Simulation summary

Formula  Space group  System  Theory  Remark  Result
ordered Mg0.5Hg0.25Cd0.25Se  I-4, tetragonal  bands: hse06, direction: fastest, kelvin: 300, field: 100, length: 50  ensemble Monte Carlo (on r²SCAN's valleys corrected by HSE06)  -  maximum drift velocity of electrons 1.59 10⁷ cm/s; field at which electrons reach 90% of their maximum velocity 38 kV/cm; field at the electrons' peak velocity 49 kV/cm; fall of the electrons' velocity between the field of its maximum and twice that field 29 %; drift velocity of electrons at 100 kV/cm 1.11 10⁷ cm/s; mean energy of electrons at 100 kV/cm 0.802 eV
strontium gallium nitride Sr3GaN3  P63/m, hexagonal  bands: hse06, direction: fastest, kelvin: 300, field: 300, length: 50, mass: 0.5  ensemble Monte Carlo (on r²SCAN's valleys corrected by HSE06, with an input set by hand)  with an input chosen by hand  maximum drift velocity of electrons 1.19 10⁷ cm/s; field at which electrons reach 90% of their maximum velocity 310 kV/cm; field at the electrons' peak velocity 460 kV/cm; fall of the electrons' velocity between the field of its maximum and twice that field 27 %; drift velocity of electrons at 300 kV/cm 1.06 10⁷ cm/s; mean energy of electrons at 300 kV/cm 0.118 eV
AgMg2AlTe4  I-42m  bands: r2scan, direction: fastest, kelvin: 300, field: 20, length: 50  Monte Carlo on r²SCAN's valleys  -  maximum drift velocity of electrons 1.26 10⁷ cm/s; field at which electrons reach 90% of their maximum velocity 23 kV/cm; field at the electrons' peak velocity 34 kV/cm; fall of the electrons' velocity between the field of its maximum and twice that field 21 %; drift velocity of electrons at 20 kV/cm 1.03 10⁷ cm/s; mean energy of electrons at 20 kV/cm 0.071 eV